DFT (r2SCAN) predicts that TiPt3Ga (#15) has an ωp of 3.50 eV, a r.m.s. Fermi speed of 4.31 ×10⁵ m/s, a product of resistivity and mean free path of 18.7 ×10⁻¹⁶ Ω m², an ωp,min of 2.45 eV, a plasma frequency along the direction where it is highest of 4.54 eV and a product of resistivity and electron mean free path along the most favourable axis of 11.5 ×10⁻¹⁶ Ω m².

r2SCAN+rVV10 gives La4SbP2O (#63) an ωp of 2.07 eV, a r.m.s. Fermi speed of 3.26 ×10⁵ m/s, a product of resistivity and mean free path of 39.6 ×10⁻¹⁶ Ω m², an ωp,min of 0.90 eV, a plasma frequency along the direction where it is highest of 2.70 eV and a product of resistivity and electron mean free path along the most favourable axis of 24.1 ×10⁻¹⁶ Ω m².